Simulation summary

Q: What does r²SCAN give for a (110) slab of GdGa (space group Cmcm, No. 63) (Gd-terminated, with Ga beneath)?
A: The WF is 2.40 eV.

Task: estimate the LDA (VWN) result for orthorhombic GeS (remark: doubtful: it includes the strain energy of another functional's geometry).
Answer: total energy with respect to the NaCl-type structure -5.77 meV per atom

Task: estimate the r²SCAN result for SrPd2InSi (space group P4/nmm, No. 129).
Answer: cell length a 4.395 Å, cell length c 10.68 Å, volumetric mass density 7.137 g cm⁻³, mean distance to the closest neighbouring atom 2.681 Å and shortest interatomic distance 2.404 Å

Q: What does r²SCAN give for Pd2PtTe2 (space group Ibam, No. 72)?
A: The Pd 4d electron count per atom (filled states) is 9.3, the mean energy of the filled palladium 4d states measured from the Fermi level is -2.97 eV, the Pt 5d electron count per atom (filled states) is 8.9, the mean energy of the filled platinum 5d states measured from the Fermi level is -3.84 eV, the Te 5s electron count per atom (filled states) is 1.8 and the mean energy of the filled tellurium 5s states measured from the Fermi level is -12.33 eV.

Task: estimate the r²SCAN result for CuCmS2 (space group P21/c, No. 14).
Answer: electron mass parallel to the b-axis 0.55 m0, electron effective mass along a direction 16° from the reciprocal axis c* 0.56 m0 and electron effective mass in a direction tilted 16 degrees from the a axis 2.1 m0

Task: estimate the rVV10 result for MoN2F4 (space group P-1, No. 2) (2 GPa).
Answer: magnetic moment per atom 0.29 μB per atom

Q: What does PBEsol give for Lu4AsP3 (space group Pm-3m) (remark: without LO-TO splitting)?
A: The highest-frequency Γ mode without LO–TO splitting is 287 cm^-1.

Task: estimate the r²SCAN result for Na2LuWO4(PO4) (space group Ibca, No. 73).
Answer: CBM effective mass 4.20 m0

Task: estimate the r²SCAN result for Rh2IrPt (space group P4/mmm, No. 123).
Answer: reflectivity for light of wavelength 450 nm 76 %, reflectivity for light of wavelength 550 nm 80 %, reflectivity for light of wavelength 633 nm 80 % and reflectivity for light of wavelength 650 nm 80 %

Task: estimate the r2SCAN+U result for CeSc(BO3)2 (space group R-3, No. 148).
Answer: average atomic basin volume of cerium from Bader analysis 17.9 Å3, average atomic basin volume of scandium from Bader analysis 8.3 Å3, average atomic basin volume of boron from Bader analysis 1.6 Å3 and average atomic basin volume of oxygen from Bader analysis 14.5 Å3

Q: What does r2SCAN+U give for YWO4 (space group C2, No. 5)?
A: The elastic constant C46 is -8.8 GPa.

Task: estimate the r2SCAN+rVV10 result for C3H10CaCl2N2O4 (space group P-1, No. 2).
Answer: O–H nearest-neighbor distance 0.98 Å, N–H nearest-neighbor distance 1.01 Å, C–H nearest-neighbor distance 1.09 Å, C–O nearest-neighbor distance 1.25 Å, H–Cl nearest-neighbor distance 2.11 Å and Ca–O nearest-neighbor distance 2.26 Å

Q: What does r2SCAN+rVV10 give for ordered ZnSe0.8S0.2 (space group R3m, No. 160)?
A: The ΔH_f is -0.85 eV atom⁻¹.

Task: estimate the HSE06 result for P-4m2 CdZnTe2(112) [zincblende (110)] on I-42d CuAlTe2(110) (remark: not checked against measurements).
Answer: valence band offset (CdZnTe2 relative to CuAlTe2) -0.21 eV and conduction band offset (CdZnTe2 relative to CuAlTe2) -0.79 eV

Task: estimate the r2SCAN + SOC result for holes in SrAgSeF (space group P4/nmm).
Answer: absolute Seebeck coefficient S(T = 900 K) at doping level N = 1e+18 cm⁻³ 717 uV/K, absolute Seebeck coefficient S(T = 900 K) at doping level N = 1e+19 cm⁻³ 520 uV/K, absolute Seebeck coefficient S(T = 900 K) at doping level N = 1e+20 cm⁻³ 324 uV/K and absolute Seebeck coefficient S(T = 900 K) at doping level N = 1e+21 cm⁻³ 145 uV/K

Task: estimate the r²SCAN result for Ca2Cu3 (space group Cmce, No. 64).
Answer: Cu 3d electron count per atom (filled states) 9.8 and mean energy of the filled copper 3d states measured from the Fermi level -3.11 eV